Calculated properties

r2SCAN+D4 gives LuSCl [Pmmn] a mean atomic volume of 26 A^3/atom.
optB86b-vdW predicts that CaK2I2F2 [I4/mmm] has a mean atomic volume of 27 A^3/atom.